{"formula": "Ba2RuGaO6", "sg": "Fm-3m", "xc": "DFT (PBEsol)", "remark": "not the ground state", "bulk modulus [GPa]": 166}
{"formula": "LiNi2Si4", "sg": "R-3m", "xc": "r2SCAN meta-GGA", "bulk modulus [GPa]": 70}
{"formula": "griceite (LiF)", "xc": "rev-vdW-DF2", "bulk modulus [GPa]": 70, "measured": "bulk modulus 67.1 GPa (NaCl structure, 298 K, adiabatic)"}
{"formula": "PtAsP", "sg": "P213", "xc": "r2SCAN meta-GGA", "bulk modulus [GPa]": 171}
{"formula": "Ruddlesden-Popper Ba2PbO4", "sg": "I4/mmm", "xc": "r2SCAN meta-GGA", "bulk modulus [GPa]": 97}
{"formula": "Ba2CoF6", "sg": "Cmce", "xc": "r²SCAN+U", "bulk modulus [GPa]": 67}
{"formula": "MnPt6Al5", "sg": "C2/m", "xc": "r2SCAN meta-GGA", "bulk modulus [GPa]": 196}
{"formula": "Mg4P6N12S", "sg": "I-43m", "xc": "r2SCAN meta-GGA", "bulk modulus [GPa]": 153}